Computed values

- monoclinic Cu2SiS3, V_{S} center, 4a site at (0.37, 0.42, 0.12): r²SCAN with HSE06 band edges (remark: further charges may be stable) zero-phonon transition energy for hole capture by the q = -1 defect 1.77 eV, reorganization energy for hole capture by the q = -1 defect 0.27 eV, average phonon energy for hole capture in charge state -1 28 meV, lower limit on the Huang–Rhys factor for hole capture by a center of charge -1 9.5, classical activation energy for non-radiative capture of a hole by the defect with charge -1 2.08 eV, emission maximum assuming radiative hole capture by a center of charge -1 1.50 eV